Calculated properties

LaPd3B (space group Pm-3m) by PBEsol -> unit cell volume 82.20 Å³, number of atoms in the cell 5
HfCl₂F₂ (space group P2/c, no. 13) by r2SCAN+rVV10 -> unit cell volume 223.5 Å³, number of formula units Z 2
OsNiF₆ (space group R3̄, no. 148) by MACE-MPA-0 (machine-learned potential) -> unit cell volume (hexagonal axes, 24 atoms) 312.2 Å³
SiSe2 (space group P63mc) by rVV10 -> unit cell volume (6 atoms) 133.9 Å³, volume per atom 22.31 Å³
Fe₂PdZn (space group Pmm2, no. 25) by PBE -> unit cell volume (Z = 3) 186.5 Å³, volume per atom 15.54 Å³
KMn₂F₆ (space group Fd3̄m, no. 227) by PBE -> unit cell volume 1193 Å³, number of formula units Z 8
Pd3Rh4PtAg4 (space group Cm) by MACE-MPA-0 (machine-learned potential) -> unit cell volume (24 atoms) 378.4 Å³, volume per atom 15.77 Å³
Al₄CoRu₃ (space group Im3̄m, no. 229) by PET-MAD-S 1.6 (machine-learned potential) -> unit cell volume 205.6 Å³, number of atoms in the cell 16
NiPtGeSi (space group Pmn2₁, no. 31) by PBEsol -> unit cell volume (8 atoms) 113.2 Å³, volume per atom 14.15 Å³
KSi2BO6 (space group P1) by r2SCAN -> unit cell volume 123.2 Å³, number of formula units Z 1
MgBi₂ (space group C2/m, no. 12) by PBEsol -> unit cell volume (Z = 4) 334.7 Å³
K₂HgO₂ (space group I4/mmm, no. 139) by PBE -> unit cell volume (10 atoms) 224.8 Å³